## Cs3PrHo2S6 (space group C2/m, monoclinic)
r²SCAN+rVV10 results
energy separation between the two highest valence bands: 0.00 eV

## CaHfCl6 (space group P-31c, trigonal)
r²SCAN+rVV10 results
energy separation between the two highest valence bands: 0.09 eV

## C6H2NF5 (space group Cc, monoclinic)
r²SCAN+rVV10 results
energy separation between the two highest valence bands: 0.19 eV

## Zn2MoO4(SeO3) (space group P21)
DFT-r2SCAN results
energy separation between the two highest valence bands: 0.00 eV